Task: estimate the PET-MAD-S 1.6 (machine-learned potential) result for PdSe2 (Pa-3).
Answer: unit cell volume 245.7 Å³, number of formula units Z 4 and volume per atom 20.48 Å³